r2SCAN+rVV10 predicts that TlCaBiCl6 [P-31c] has a Bi-site V<sub>zz</sub> of 1.90 ×10²¹ V/m², an electric field gradient asymmetry η at the bismuth nucleus of 0.00, a Bi NQCC (absolute value) of 19.4 MHz, a highest zero-field quadrupole resonance frequency of the Bi nuclei of 3.24 MHz, a Cl-site V<sub>zz</sub> of 8.27 ×10²¹ V/m² and an electric field gradient asymmetry η at the chlorine nucleus of 0.54.
r2SCAN+rVV10 predicts that rhombohedral In<sub>3</sub>Se<sub>3</sub>Te [#148] has a Se-site V<sub>zz</sub> of -6.19 ×10²¹ V/m² and an electric field gradient asymmetry η at the selenium nucleus of 0.09.
r²SCAN gives rhombohedral O<sub>12</sub>PaRb<sub>2</sub>Te<sub>3</sub> [#166] a Rb-site V<sub>zz</sub> of -0.52 ×10²¹ V/m², an electric field gradient asymmetry η at the rubidium nucleus of 0.00, a Rb NQCC (absolute value) of 1.68 MHz, a highest zero-field quadrupole resonance frequency of the Rb nuclei of 0.840 MHz, a Te-site V<sub>zz</sub> of -10.5 ×10²¹ V/m² and an electric field gradient asymmetry η at the tellurium nucleus of 0.54.
r2SCAN+U gives Li2FeGaO4 [P2/m] a Fe-site V<sub>zz</sub> of 1.93 ×10²¹ V/m², an electric field gradient asymmetry η at the iron nucleus of 0.19, a Ga-site V<sub>zz</sub> of 1.28 ×10²¹ V/m², an electric field gradient asymmetry η at the gallium nucleus of 0.64, a Ga NQCC (absolute value) of 5.29 MHz and a highest zero-field quadrupole resonance frequency of the Ga nuclei of 2.82 MHz.
r²SCAN predicts that orthorhombic BaInSn<sub>4</sub> [#71] has a Ba-site V<sub>zz</sub> of 2.71 ×10²¹ V/m², an electric field gradient asymmetry η at the barium nucleus of 0.61, a Ba NQCC (absolute value) of 15.5 MHz, a highest zero-field quadrupole resonance frequency of the Ba nuclei of 8.21 MHz, an In-site V<sub>zz</sub> of 5.20 ×10²¹ V/m² and an electric field gradient asymmetry η at the indium nucleus of 0.99.
r2SCAN+U gives monoclinic CoMgO<sub>7</sub>P<sub>2</sub> [#5] a Mg-site V<sub>zz</sub> of 1.42 ×10²¹ V/m², an electric field gradient asymmetry η at the magnesium nucleus of 0.04, a Mg NQCC (absolute value) of 6.81 MHz, a highest zero-field quadrupole resonance frequency of the Mg nuclei of 2.04 MHz, a Co-site V<sub>zz</sub> of 10.6 ×10²¹ V/m² and an electric field gradient asymmetry η at the cobalt nucleus of 0.54.
r²SCAN gives HfGa [Cmcm] a Hf-site V<sub>zz</sub> of -4.83 ×10²¹ V/m², an electric field gradient asymmetry η at the hafnium nucleus of 0.99, a Hf NQCC (absolute value) of 393 MHz, a highest zero-field quadrupole resonance frequency of the Hf nuclei of 75.3 MHz, a Ga-site V<sub>zz</sub> of -2.60 ×10²¹ V/m² and an electric field gradient asymmetry η at the gallium nucleus of 0.74.
r2SCAN+rVV10 gives rhombohedral AsSbSeSn [#160] a Sn-site V<sub>zz</sub> of -15.5 ×10²¹ V/m², an electric field gradient asymmetry η at the tin nucleus of 0.00, a Sb-site V<sub>zz</sub> of -18.4 ×10²¹ V/m², an electric field gradient asymmetry η at the antimony nucleus of 0.00, a Sb NQCC (absolute value) of 242 MHz and a highest zero-field quadrupole resonance frequency of the Sb nuclei of 72.5 MHz.
r²SCAN gives cubic Ag<sub>4</sub>AuY [#216] an Y-site V<sub>zz</sub> of 0.00 ×10²¹ V/m², an Ag-site V<sub>zz</sub> of -7.40 ×10²¹ V/m², an electric field gradient asymmetry η at the silver nucleus of 0.00 and an Au-site V<sub>zz</sub> of 0.00 ×10²¹ V/m².
r²SCAN predicts that K4LiReO6 [C2/m] has a Li-site V<sub>zz</sub> of 0.35 ×10²¹ V/m², an electric field gradient asymmetry η at the lithium nucleus of 0.27, a Li NQCC (absolute value) of 0.343 MHz, a highest zero-field quadrupole resonance frequency of the Li nuclei of 0.174 MHz, a Re-site V<sub>zz</sub> of -19.3 ×10²¹ V/m² and an electric field gradient asymmetry η at the rhenium nucleus of 0.59.
r²SCAN predicts that Cu2AuSiSe4 [I-42m] has a Cu-site V<sub>zz</sub> of -0.71 ×10²¹ V/m², an electric field gradient asymmetry η at the copper nucleus of 0.00, a Cu NQCC (absolute value) of 3.78 MHz, a highest zero-field quadrupole resonance frequency of the Cu nuclei of 1.89 MHz, a Si-site V<sub>zz</sub> of -0.29 ×10²¹ V/m² and an electric field gradient asymmetry η at the silicon nucleus of 0.00.
r²SCAN gives orthorhombic InZn<sub>3</sub> [#63] an In-site V<sub>zz</sub> of -4.28 ×10²¹ V/m², an electric field gradient asymmetry η at the indium nucleus of 0.43, an In NQCC (absolute value) of 79.9 MHz and a highest zero-field quadrupole resonance frequency of the In nuclei of 13.1 MHz.
r2SCAN+rVV10 predicts that BaAuScTe3 [Pnma] has a Ba-site V<sub>zz</sub> of 3.90 ×10²¹ V/m², an electric field gradient asymmetry η at the barium nucleus of 0.04, a Ba NQCC (absolute value) of 22.3 MHz, a highest zero-field quadrupole resonance frequency of the Ba nuclei of 11.1 MHz, a Sc-site V<sub>zz</sub> of -1.61 ×10²¹ V/m² and an electric field gradient asymmetry η at the scandium nucleus of 0.29.
r²SCAN predicts that Sc2AuSe [Cmcm] has a Se-site V<sub>zz</sub> of 3.54 ×10²¹ V/m² and an electric field gradient asymmetry η at the selenium nucleus of 0.29.
r2SCAN+U gives Ce2ICl5 [Pm] an I-site V<sub>zz</sub> of 9.42 ×10²¹ V/m², an electric field gradient asymmetry η at the iodine nucleus of 0.71, an I NQCC (absolute value) of 157 MHz and a highest zero-field quadrupole resonance frequency of the I nuclei of 43.5 MHz.
r²SCAN predicts that Ta4FeNi [I422] has a Ta-site V<sub>zz</sub> of 12.1 ×10²¹ V/m², an electric field gradient asymmetry η at the tantalum nucleus of 0.33, a Ta NQCC (absolute value) of 927 MHz, a highest zero-field quadrupole resonance frequency of the Ta nuclei of 197 MHz, a Fe-site V<sub>zz</sub> of -0.29 ×10²¹ V/m² and an electric field gradient asymmetry η at the iron nucleus of 0.00.
r²SCAN predicts that orthorhombic Sc<sub>3</sub>YZn<sub>2</sub> [#26] has an Y-site V<sub>zz</sub> of -2.21 ×10²¹ V/m² and an electric field gradient asymmetry η at the yttrium nucleus of 0.24.
r²SCAN predicts that cubic CsF<sub>7</sub>Mo [#205] has a Mo-site V<sub>zz</sub> of -7.41 ×10²¹ V/m², an electric field gradient asymmetry η at the molybdenum nucleus of 0.00, a Mo NQCC (absolute value) of 3.94 MHz and a highest zero-field quadrupole resonance frequency of the Mo nuclei of 1.18 MHz.
r2SCAN+rVV10 gives orthorhombic CdKTe<sub>3</sub>Y [#63] a K-site V<sub>zz</sub> of 0.26 ×10²¹ V/m², an electric field gradient asymmetry η at the potassium nucleus of 0.79, a K NQCC (absolute value) of 0.378 MHz, a highest zero-field quadrupole resonance frequency of the K nuclei of 0.208 MHz, an Y-site V<sub>zz</sub> of 4.40 ×10²¹ V/m² and an electric field gradient asymmetry η at the yttrium nucleus of 0.11.
r2SCAN+rVV10 gives tetragonal As<sub>5</sub>Ba<sub>8</sub>Br [#82] a Br-site V<sub>zz</sub> of 1.54 ×10²¹ V/m², an electric field gradient asymmetry η at the bromine nucleus of 0.00, a Br NQCC (absolute value) of 11.5 MHz and a highest zero-field quadrupole resonance frequency of the Br nuclei of 5.74 MHz.
r2SCAN+rVV10 gives tetragonal InLa<sub>2</sub>NSr [#123] a Sr-site V<sub>zz</sub> of -10.7 ×10²¹ V/m², an electric field gradient asymmetry η at the strontium nucleus of 0.00, a Sr NQCC (absolute value) of 79.0 MHz, a highest zero-field quadrupole resonance frequency of the Sr nuclei of 13.2 MHz, a La-site V<sub>zz</sub> of -26.9 ×10²¹ V/m² and an electric field gradient asymmetry η at the lanthanum nucleus of 0.11.
r²SCAN gives orthorhombic Cu<sub>2</sub>EuSn<sub>4</sub>Sr [#38] a Sr-site V<sub>zz</sub> of -1.91 ×10²¹ V/m², an electric field gradient asymmetry η at the strontium nucleus of 0.89, a Sr NQCC (absolute value) of 14.1 MHz, a highest zero-field quadrupole resonance frequency of the Sr nuclei of 2.19 MHz, a Eu-site V<sub>zz</sub> of 3.99 ×10²¹ V/m² and an electric field gradient asymmetry η at the europium nucleus of 0.76.
r2SCAN+rVV10 predicts that AgCN [R3m] has an Ag-site V<sub>zz</sub> of -28.4 ×10²¹ V/m², an electric field gradient asymmetry η at the silver nucleus of 0.00, a C-site V<sub>zz</sub> of -6.13 ×10²¹ V/m², an electric field gradient asymmetry η at the carbon nucleus of 0.00, a N-site V<sub>zz</sub> of -5.38 ×10²¹ V/m² and an electric field gradient asymmetry η at the nitrogen nucleus of 0.00.
r²SCAN predicts that Ca4PtIn [C2/c] has an In-site V<sub>zz</sub> of -7.41 ×10²¹ V/m², an electric field gradient asymmetry η at the indium nucleus of 0.69, an In NQCC (absolute value) of 138 MHz and a highest zero-field quadrupole resonance frequency of the In nuclei of 22.2 MHz.